We ran DFT-r2SCAN on monoclinic InAs3O9 (space group Cc) (remark: signs depend on the cell's orientation) and found that its piezo constant e31 is -0.04 C/m², its piezo constant e32 is 0.19 C/m², its piezo constant e33 is -0.14 C/m² and its piezo constant e35 is -0.16 C/m². We ran r²SCAN and PBEsol+U on tetragonal Zn3MnSe4 (zinc manganese selenide) (space group I-42m) (remark: signs depend on the cell's orientation) and found that its piezo constant e14 is 0.03 C/m² and its piezo constant e36 is 0.02 C/m².